When TlLa5S8 (I-4) is calculated with DFT (r2SCAN), the E_f is -2.3 eV atom⁻¹.
When Ba2Ac2O4IBr (Amm2) is calculated with MACE-MPA-0 (machine-learned potential), the E_f is -3.0 eV atom⁻¹.
When Ba5AcS6 (C2/m) is calculated with r2SCAN+rVV10, the E_f is -2.4 eV atom⁻¹.
We ran DFT (r2SCAN) on Tl2YNpO8 (Cmmm) and found that its E_f is -2.1 eV atom⁻¹.
When RaSr2(O2)3 (P-1) is calculated with DFT (r2SCAN), the E_f is -2.0 eV atom⁻¹.
We ran DFT (r2SCAN) on hcp Co and found that its E_f is 0.0 eV atom⁻¹. In the lab, Co (β, fcc, Fm-3m) shows a formation enthalpy of 0.11 kcal/mol, or 0.00477 eV/atom (298 K, relative to hexagonal α-Co).
We ran DFT (r2SCAN) on W4IrB4 (C2/m) and found that its E_f is -0.3 eV atom⁻¹.
We ran DFT (r2SCAN) on Ru2TiSi (Fm-3m) and found that its E_f is -1.0 eV atom⁻¹.
When AuInS2 (Pccm) is calculated with r2SCAN+rVV10, the E_f is -0.5 eV atom⁻¹.
We ran DFT (PBEsol) on NbCoNiAl (F-43m) and found that its E_f is -0.4 eV atom⁻¹.
We ran DFT (r2SCAN) on RuV4S8 (P63/mmc) and found that its E_f is -1.0 eV atom⁻¹.
When La2MgGeO6 (R-3) is calculated with DFT (r2SCAN), the E_f is -3.1 eV atom⁻¹.
When MnPt6Zn5 (Cmmm) is calculated with MACE-MPA-0 (machine-learned potential) (remark: not the ground state), the E_f is -0.6 eV atom⁻¹.
We ran HSE06+D3 on Ba4Cu3Ge20 (Pm-3n) and found that its E_f is -0.3 eV atom⁻¹.
When PdCN2 (P63/mmc) is calculated with DFT-LDA (remark: doubtful: it includes the strain energy of another functional's geometry), the E_f is 0.3 eV atom⁻¹.
When CuCrIrO6 (Cc) is calculated with r2SCAN+U, the E_f is -1.1 eV atom⁻¹.
We ran DFT (PBEsol) on V2CAs MAX phase and found that its E_f is -0.6 eV atom⁻¹.
When KTlReCl6 (P-31c) is calculated with r2SCAN+rVV10, the E_f is -1.3 eV atom⁻¹.
When CaIn2Te4 (I422) is calculated with PET-OMat-S (machine-learned potential), the E_f is -0.6 eV atom⁻¹.
When MgAl2SnAs4 (I-4) is calculated with DFT (r2SCAN), the E_f is -0.5 eV atom⁻¹.
We ran r2SCANh on Ba2BiInSe5 (Cmc2_1) and found that its E_f is -1.5 eV atom⁻¹.
We ran DFT (PBEsol) on Ga7P6Sb (R3m) and found that its E_f is -0.3 eV atom⁻¹.
When Ba7MnW8O32 (P1) is calculated with B3LYP, the E_f is -2.8 eV atom⁻¹.
When Sr2Nb5O9 (P4/mmm) is calculated with r2SCANh, the E_f is -2.8 eV atom⁻¹.
When Ca3Ni7SiGe (R3m) is calculated with optB86b-vdW (remark: doubtful: it includes the strain energy of another functional's geometry), the E_f is -0.4 eV atom⁻¹.
When CuHF3 (P2_1/c) is calculated with DFT (r2SCAN), the E_f is -1.7 eV atom⁻¹.
We ran PBEsol+D3(BJ) on InGa5N6 (P3m1) (remark: doubtful: it includes the strain energy of another functional's geometry) and found that its E_f is -0.7 eV atom⁻¹.
We ran hybrid DFT (HSE06) on FeOsAl4 (Pmc2_1) (remark: doubtful: it includes the strain energy of another functional's geometry) and found that its E_f is -0.3 eV atom⁻¹.
We ran DFT (r2SCAN) on HfNbAl4 (F-43m) and found that its E_f is -0.4 eV atom⁻¹.
We ran r2SCAN+rVV10 on Rb3VSe4 (Pnma) and found that its E_f is -1.3 eV atom⁻¹.
We ran DFT (r2SCAN) on Rb2Li2ZrTe4 (C222) and found that its E_f is -1.2 eV atom⁻¹.
We ran r2SCAN+rVV10 on Sr2CaUS6 (P2_1/c) and found that its E_f is -2.0 eV atom⁻¹.